r2SCAN gives tetragonal Co2CrRu in #123 an absolute value of eQV_zz/h at the cobalt nucleus of 15.6 MHz, a position of the highest-frequency peak in the cobalt NQR spectrum of 3.16 MHz, an EFG V_zz (Ru) of -5.26 ×10²¹ V/m², an electric field gradient asymmetry η at the ruthenium nucleus of 0.00, an absolute value of eQV_zz/h at the ruthenium nucleus of 58.5 MHz and a position of the highest-frequency peak in the ruthenium NQR spectrum of 17.5 MHz. PBEsol predicts that AgBiW2O8 in I-4 has a formation energy per atom of -1.74 eV atom⁻¹. SevenNet-l3i5 (machine-learned potential) predicts that tetragonal GeKMgO4Rb in #82 has a Debye temperature from elastic constants of 303.7 K. r2SCAN+rVV10 gives cubic Cl6LuNaRb2 in #225 an occupied Cl 3p band center relative to the valence band maximum of -1.13 eV. PBEsol + SOC predicts that half-Heusler BiNiZr has a maximum phonon energy of 24 meV. strained cells' levels (r2SCAN, without spin-orbit coupling) predicts that tetragonal GeNa2O5Ti in #129 has a DP constant for holes of 2.0 eV. r2SCAN predicts that monoclinic NaO4PZn in #14 (temperature: 300 K) has a 50% thermal conductivity accumulation frequency of 42 cm⁻¹. r2SCAN gives rhombohedral AgPd2Y4 in #166 an intensity reflection coefficient at 450 nm of 35 %, an intensity reflection coefficient at 550 nm of 45 %, an intensity reflection coefficient at 633 nm of 53 % and an intensity reflection coefficient at 650 nm of 55 %. HISS gives tetragonal AlPd2Pt in #140 a calculated energy band gap of 0.00 eV. LDA predicts that tetragonal Bi2Ni9Zn in #123 has a formation energy per atom of 0.02 eV atom⁻¹. r2SCAN gives Ba2Zn4Ge3Bi in P-4m2 a plasma frequency of 4.71 eV, a root-mean-square Fermi velocity of 9.79 ×10⁵ m/s, a ρ_0λ product of 24.0 ×10⁻¹⁶ Ω m², a smallest principal plasma frequency of 1.19 eV, a largest intraband plasma frequency of 5.71 eV and a resistivity × MFP along the best axis of 16.6 ×10⁻¹⁶ Ω m². PET-OMat-S (machine-learned potential) predicts that Ba4Mg in I4/m has a formation energy per atom of -0.01 eV atom⁻¹. r2SCAN+U gives triclinic CoO9Se3Sr2 in #2 (temperature: 300 K) a phonon thermal conductivity along the a axis of 1.2 W/m-K, a lattice thermal conductivity along the b axis of 1.2 W/m-K and a lattice thermal conductivity κ_l in the c direction of 1.5 W/m-K. HSE06 predicts that Ga4GeSb2Te in I-42m has a m_e* of 0.04 m_e. r2SCAN gives Cs2IrF6 in P-3m1 a Pugh ratio (K/G) of 2.21, a longitudinal sound velocity of 2.68 km s⁻¹, a transverse speed of sound of 1.43 km s⁻¹, a Debye sound velocity v_D of 1.59 km s⁻¹, a Debye temperature of 179 K and a glass limit of κ_lat of 0.44 W/m-K. r2SCAN predicts that TiNbPt2 in P4/mmm has a Ti-projected spin moment magnitude from a calculation with spin-orbit coupling of 0.60 μ_B and a total spin magnetization with SOC of 0.69 μB per formula unit.